Task: estimate the r²SCAN result for monoclinic Sc₅Te₂ (space group C2/c, #15).
Answer: magnetic moment per formula unit 0.00 μB

Q: What does r²SCAN give for orthorhombic CaPd₆Tl (space group Pmma, #51)?
A: The magnetic moment per formula unit is 0.00 μB.

Task: estimate the PBEsol result for orthorhombic MnFe₂Ni₃ (space group Pmmm, #47) (remark: another spin order may be lower).
Answer: magnetic moment per formula unit 8.10 μB

Q: What does r2SCAN+rVV10 give for tetragonal YSbTe (space group P4/nmm, #129)?
A: The magnetic moment per formula unit is 0.00 μB.

Q: What does r²SCAN give for hexagonal Ca₃ZnO₄ (space group P6₃mc, #186)?
A: The magnetic moment per formula unit is 0.00 μB.

Task: estimate the HSE06 result for Hf2Zr3VN6 (space group P-62m) (remark: another spin order may be lower).
Answer: magnetic moment per formula unit 0.93 μB

Q: What does r2SCAN+rVV10 give for monoclinic TlSn₄S₈ (space group C2/m, #12)?
A: The magnetic moment per formula unit is 0.00 μB.

Task: estimate the r²SCAN result for orthorhombic KLaTa₂O₇ (space group Amm2, #38).
Answer: magnetic moment per formula unit 0.00 μB